At the HSE06 hybrid DFT level, MgBe2O3 (space group Imm2) shows a volume of 8.2 Å³/atom.
At the r2SCAN meta-GGA level, tetragonal CsIr2SiAs (space group I4mm) shows a density of 8.48 g/cm³, a cohesive energy of 5.06 eV/atom and a states at Fermi level of 0.22 per eV per atom.
According to PBE, from the optical spectrum, hexagonal AcAu2 (space group P6/mmm) (wavelength: 633, thickness: 10) has a plasma energy of the free electrons of 5.19 eV.
At the DFT-LDA level, a two-dimensional (2D) nanosheet of ZrSSe (bilayer, parallel stacking, S over Zr) shows a binding energy of the two layers of 0.163 J/m².
At the HSE06+D3 level, GeTe (space group P63mc) shows a net moment of 0.00 μB/atom.
According to r2SCAN+rVV10, trigonal MoHg2P2S2 (space group P3m1) has an energy of formation of -0.39 eV/atom.
According to r2SCAN+U+rVV10, tetragonal PbCoCl4 (space group I-42d) has a density of 4.15 g/cm³ and an energy above competing phases of 67 meV/atom.
At the DFT (PBEsol) level, tetragonal Ti2NbAl5 (space group P4/mmm) shows a density of states within about 0.2 eV of the Fermi level of 0.463 states/eV per atom, a shear modulus (Hill average) of 81.95 GPa, a Young's modulus (Hill average) of 201.1 GPa, an elastic constant C11 of 194.0 GPa, an elastic constant C12 of 109.7 GPa and an elastic constant C13 of 69.94 GPa.
According to r2SCAN+rVV10, tetragonal U3Sb2As3 (space group I4/mmm) (remark: the crystal is unstable) has an energy given off in reacting with ice of 2.29 eV per molecule.
At the r2SCAN meta-GGA level, tetragonal BaLa4Sb4Se (space group I4/mmm) shows an energy of formation of -1.68 eV/atom.
According to r2SCAN+rVV10, trigonal Pd2Se3S (space group P-3m1) has a net moment of 0.00 μB/atom.
At the PET-MAD-S 1.6 (machine-learned potential) level, tetragonal TiRu2Cu (space group P4/mmm) shows a shear modulus (Hill average) of 56.57 GPa, a Young's modulus (Hill average) of 154.5 GPa, an elastic constant C11 of 249.8 GPa, an elastic constant C12 of 157.1 GPa, an elastic constant C13 of 166.3 GPa and an elastic constant C33 of 243.8 GPa.
According to PET-OMAD-S (machine-learned potential), hexagonal VTa3N4 (space group P-6m2) has a lowest optical phonon at the zone centre (negative if imaginary) of 95.23 cm⁻¹.
According to r2SCAN meta-GGA, BaMn7O12 (space group Pm) has a density of 4.67 g/cm³, an energy above competing phases of 58 meV/atom and a cohesive energy of 5.09 eV/atom.
At the r2SCAN meta-GGA level, orthorhombic PdPBr (space group Cmcm) shows an exfoliation energy of 4.8 meV/Å².
According to DFT-LDA, triclinic Hg2TiI6 (space group P-1) (compare: mixture) has a volume in LDA of 32.70 Å³ per atom and a formation energy in LDA of -0.441 eV per atom.